First-principles data

Compound; Symmetry; Method; Result
AgAl4Si; #123; AM05; unit cell volume (Z = 1) 108.5 Å³
MgTi3C2N2; #123; r2SCAN; "cell volume V 79.04 Å³; number of formula units Z 1"
Cr3TeSe8; #164; rev-vdW-DF2; volume of the unit cell (Z = 1) 260.1 Å³
Nb8Mn; I4/mmm; r2SCAN; "unit cell volume (Z = 2) 315.4 Å³; volume per atom 17.52 Å³"
CoCuIn3; #156; SevenNet-0 (machine-learned potential); volume of the unit cell (5 atoms) 93.19 Å³
calcio-olivine (dicalcium silicate); -; PBE0; "volume of the unit cell (28 atoms) 385.3 Å³; volume per atom 13.76 Å³"
strontium plumbate; #221; MACE-MPA-0 (machine-learned potential); "unit cell volume 78.77 Å³; number of formula units Z 1; volume per atom 15.75 Å³"
Nb2CoIrNi8; #115; PBEsol; "cell volume V 140.3 Å³; number of atoms in the cell 12"
antifluorite rubidium telluride; #225; r2SCAN+D4; cell volume (Z = 4) 620.2 Å³
Mn2Co3Al; #65; PBEsol; cell volume V (Z = 2) 133.4 Å³
ordered Hg0.5Zn0.5S; #160; HSE06; cell volume (hexagonal axes, 12 atoms) 274.1 Å³
Pb2TeSe; #123; r2SCAN+rVV10; "unit cell volume 126.7 Å³; number of formula units Z 1; volume per atom 31.67 Å³"
FeTiSn(PO4)3; #161; r2SCAN+U; "unit cell volume (hexagonal axes, 108 atoms) 1433 Å³; volume per atom 13.27 Å³"
MnFe2; #69; PBE; unit cell volume (12 atoms) 134.4 Å³
Rb2K2BeAsP; R3m; r2SCAN; unit cell volume (hexagonal axes, Z = 3) 744.9 Å³
ScIn3BN5; #160; PET-MAD-S 1.6 (machine-learned potential); "unit cell volume (hexagonal axes) 408.8 Å³; number of atoms in the cell 30"